DFT results

Sr2ZnGa [R3m] | GGA-PBEsol | conventional cell volume (hexagonal axes, 12 atoms): 403.1 Å³